{"compound": "RbTlZrBr6", "space_group": "P-31c", "method": "r2SCAN+rVV10", "V/N [Å^3/atom]": 37.9}
{"compound": "monoclinic MgCd2Te3", "space_group": "#9", "system": "p-type transport", "method": "r2SCAN with spin–orbit coupling", "thermopower at 600 K for a doping level of 1e+18 cm⁻³ [μV K⁻¹]": 594, "thermopower at 600 K for a doping level of 1e+19 cm⁻³ [μV K⁻¹]": 396, "thermopower at 600 K for a doping level of 1e+20 cm⁻³ [μV K⁻¹]": 208, "thermopower at 600 K for a doping level of 1e+21 cm⁻³ [μV K⁻¹]": 70}
{"compound": "Rh3Bi2As2", "space_group": "P21/c", "method": "DFT-r2SCAN", "ρλ figure of merit along the worst transport axis [×10⁻¹⁶ Ω m²]": 28.8}
{"compound": "C12H21NO", "space_group": "P-1", "method": "r2SCAN with spin–orbit coupling", "valence-band spin splitting [meV]": 0.00, "k-linear spin-splitting coefficient of the valence band [eV Å]": 0.00, "spin-orbit-induced spin splitting in the conduction band [meV]": 0.00, "spin-splitting coefficient α_CB [eV Å]": 0.00}